Calculated properties

Compound & Space group & Theory & Result \\
\hline
intermetallic Mg$_3$Ga$_8$Al$_3$ & Immm & r²SCAN & distance to the convex hull 68 meV per atom; E$_{coh}$ per atom 2.79 eV per atom; total DOS at the Fermi energy 0.35 per eV per atom; bare Sommerfeld coefficient 11.5 mJ/(mol K²); mass per unit volume 4.67 g/cm3 \\
In15SnO24 & R-3 & r²SCAN & distance to the convex hull 3 meV per atom; E$_{coh}$ per atom 4.52 eV per atom; total DOS at the Fermi energy 0.03 per eV per atom; bare Sommerfeld coefficient 3.2 mJ/(mol K²); mass per unit volume 7.01 g/cm3; formation energy with SOC -1.834 eV per atom \\